When YZn5 (P6_3/mmc) is calculated with DFT-r2SCAN, the states at the Fermi level is 0.25 per eV per atom.